Computed values

According to WC, CsLi2Bi (space group Pmmn) has a conventional cell volume of 263.4 Å³ and a number of formula units Z of 2.
At the r²SCAN level, Ba2NbO4 (space group I4/mmm, tetragonal) shows a unit-cell volume (14 atoms) of 225.5 Å³.
According to PET-OMat-S (machine-learned potential), Pb3S4Zn (space group R-3m, rhombohedral) has a cell volume (hexagonal axes) of 580.2 Å³ and a number of atoms in the cell of 24.
According to MACE-MPA-0 (machine-learned potential), L12 FePd3 (space group Pm-3m, cubic) has a conventional cell volume of 59.23 Å³ and a number of atoms in the cell of 4.
At the LAK level, HfCd (space group P4/nmm) shows a unit cell volume (Z = 2) of 90.92 Å³.
At the r²SCAN level, LaMo3N5W (space group P4mm, tetragonal) shows a volume of the conventional unit cell of 124.1 Å³ and a number of formula units Z of 1.
At the GGA-PBE level, InAl3P4 (space group R3m) shows a conventional cell volume (hexagonal axes) of 531.6 Å³, a number of formula units Z of 3 and a volume per atom of 22.15 Å³.
According to r²SCAN, Cd7S8Se8Zn (space group R3, rhombohedral) has a unit cell volume (hexagonal axes, 72 atoms) of 1623 Å³.
According to GGA-PBE, Re2Zn (space group I4/mmm, tetragonal) has a cell volume V of 87.38 Å³, a number of atoms in the cell of 6 and a volume per atom of 14.56 Å³.
According to LDA, HfMn2O6Ti (space group R3, rhombohedral) has a volume of the unit cell (hexagonal axes) of 317.6 Å³ and a number of atoms in the cell of 30.
At the r²SCAN-L level, D022 niobium trialuminide shows a unit cell volume (8 atoms) of 125.3 Å³.
According to r²SCAN+rVV10, Ag2SeF6 (space group P42/mnm) has a unit cell volume of 281.7 Å³ and a number of atoms in the cell of 18.
At the LDA level, L12 Pd3Y (space group Pm-3m, cubic) shows a unit cell volume of 64.68 Å³, a number of atoms in the cell of 4 and a volume per atom of 16.17 Å³.
At the GGA-PBE level, CoPtSi2 (space group P21/m, monoclinic) shows a unit cell volume (8 atoms) of 108.1 Å³ and a volume per atom of 13.51 Å³.
At the LAK level, ordered Sn0.25Si0.25Ge0.5 (space group P-4m2, tetragonal) shows a cell volume (4 atoms) of 104.2 Å³.
According to vdW-DF-cx, magnesium tetrafluoroborate (space group P-3m1, trigonal) has a unit-cell volume of 133.8 Å³ and a number of formula units Z of 1.
According to SCAN, Ge2NbSi2W (space group P4mm, tetragonal) has a cell volume V of 88.19 Å³ and a number of atoms in the cell of 6.
At the GGA-PBEsol level, Nb8Rh (space group I4/mmm, tetragonal) shows a unit cell volume of 306.2 Å³, a number of formula units Z of 2 and a volume per atom of 17.01 Å³.
According to r²SCAN, IrP2Th2 (space group I4/mmm, tetragonal) has a unit cell volume of 228.4 Å³, a number of formula units Z of 2 and a volume per atom of 22.84 Å³.
At the PET-MAD-S 1.6 (machine-learned potential) level, AuBiPtSn (space group P3m1, trigonal) shows a volume of the conventional unit cell of 93.01 Å³ and a number of atoms in the cell of 4.
At the BEEF-vdW level, CLaNi2Sb (space group Cmcm, orthorhombic) shows a unit cell volume of 347.6 Å³ and a number of formula units Z of 4.
According to r²SCAN, α-vanadium(V) oxide has a unit cell volume of 178.4 Å³ and a number of atoms in the cell of 14.
At the r²SCAN level, GaMg4Pd (space group I422, tetragonal) shows a unit cell volume of 229.9 Å³ and a number of atoms in the cell of 12.
At the GGA-PBEsol level, Al8Co3Cu3Ni2 (space group Pmm2, orthorhombic) shows a volume of the unit cell (16 atoms) of 191.6 Å³.
According to rev-vdW-DF2, boron nitride (space group P-6m2, hexagonal) has a cell volume V of 35.65 Å³, a number of atoms in the cell of 4 and a volume per atom of 8.912 Å³.
According to GGA-PBE, lead sesquioxide (space group P21/c, monoclinic) has a unit-cell volume (Z = 4) of 326.8 Å³.
At the r²SCAN level, AsBr2ClSr3 (space group P4/mmm, tetragonal) shows a conventional cell volume of 238.6 Å³, a number of formula units Z of 1 and a volume per atom of 34.09 Å³.
According to GGA-PBEsol, Co6Fe2La3Ni (space group R-3m, rhombohedral) has a conventional cell volume (hexagonal axes, 36 atoms) of 523.8 Å³.
According to r²SCAN, CuInTi2 (space group P4/mmm, tetragonal) has a cell volume V of 67.00 Å³ and a number of atoms in the cell of 4.
According to r²SCAN+rVV10, Mg6Nb2Zn (space group P4/nmm, tetragonal) has a unit cell volume of 369.5 Å³, a number of formula units Z of 2 and a volume per atom of 20.53 Å³.
At the r²SCAN level, AsGeZr (space group P4/nmm, tetragonal) shows a volume of the unit cell (Z = 2) of 113.6 Å³.
According to HSE, Ag3Al2InSe6 (space group I212121, orthorhombic) has a cell volume (48 atoms) of 1242 Å³.